Computed values

Calculations on the Cd–Cd complex (Cd_Ga–Cd_Ga) in hexagonal GaN with HSE (remark: shallow levels aren't counted) yield a highest stable charge state q_max of 1 e and a lowest stable q of -2 e.
With r²SCAN, we obtain for VRhH [P4/mmm] a real relative permittivity (n² − k²) at 633 nm of -5.7 and an ε″(633 nm) of 37.
With GGA-PBEsol, we obtain for NbVN₂ [Fdd2] a V/N of 9.6 Å³ per atom.
With r²SCAN, we obtain for La₆Fe₉Al₅ [I4/mcm] an average Bader volume of La of 27.9 Å³, an average Bader volume of Fe of 15.3 Å³ and an average Bader volume of Al of 21.8 Å³.
With HSE, we obtain for Mg₂ZnN₂ [I4/mmm] a calculated energy band gap of 1.33 eV.
With r²SCAN, we obtain for Ir₂PtNi [I4̄m2] (+0.75% biaxial strain in the (001) plane) a lowest optical-branch frequency at the BZ center (negative for an imaginary mode) of 139.0 cm⁻¹.
With a learned potential, we obtain for non-crystalline silicon lanthanum aluminum oxynitride (Si₀.₆₃La₀.₂Al₀.₁₇O₀.₉₀₇N₀.₆₀₅) a density of 3.694 g/cm^3, an atomic density (N) of 76.500 atoms/nm³ and a mean cationic coordination number of 4.685.
Calculations on β-BeI₂ with DFT-LDA yield a formation energy per atom of -0.55 eV/atom. In the lab, BeI2 (phase not stated) shows a formation enthalpy of -192.5 kJ/mol (298.15 K).
Calculations on ordered In₀.₂₅Ga₀.₅Al₀.₂₅Sb [P4̄2m] with r²SCAN yield a lowest optical-branch frequency at the BZ center (negative for an imaginary mode) of 48.83 cm⁻¹, an average κ_L at 300 K of 19.07 W/(m·K), a κ_L perpendicular to c at 300 K of 19.09 W/(m·K), a phonon thermal conductivity along the c-axis at 300 K of 19.02 W/(m·K) and a Tr(κ_L)/3 at 300 K with zero isotopic mass variance of 19.30 W/(m·K).
With r²SCAN, we obtain for ZrRhAu₂ [I4/mmm] a calculated energy band gap of 0.00 eV.
Calculations on KPuH₂Br₈ [P1̄] with HSE yield a calculated energy band gap of 1.55 eV.
Calculations on C₁₄H₂₆MgO₂₀S₂ [P1̄] with r2SCAN+rVV10 yield a formation energy relative to the convex hull of 102 meV atom⁻¹, a crystal binding energy relative to isolated atoms of 4.58 eV/atom and a density of 1.70 g/cm^3.
Calculations on Hf₃Co₈Ni [R3m] with r²SCAN yield a C11 of 269 GPa, a C12 of 142 GPa, a C13 of 128 GPa, a C33 of 304 GPa, a C44 of 55.9 GPa and a C14 of -3.8 GPa.
With PET-MAD-S 1.6 (machine-learned potential), we obtain for NaGeCl₃ [R3c] a V/N of 30.2 Å³ per atom.
With r²SCAN, we obtain for Li₃BP₂O₈ [P1̄] an elastic shear modulus of 37 GPa and a Young's modulus (Y) of 94 GPa.
With r²SCAN, we obtain for LaVSn [P4/nmm] a magnetic moment of 0.00 Bohr magnetons per atom.